Formula	Symmetry	Functional	Vibrational entropy (50 K) [J/(mol K)]	Vibrational entropy (100 K) [J/(mol K)]	Vibrational entropy (200 K) [J/(mol K)]	Vibrational entropy (298 K) [J/(mol K)]	Vibrational entropy (600 K) [J/(mol K)]	Vibrational entropy (1000 K) [J/(mol K)]
GeSb<sub>4</sub>Te<sub>6</sub>S	P-3m1, No. 164	r2SCAN+rVV10	104	253	442	557	764	917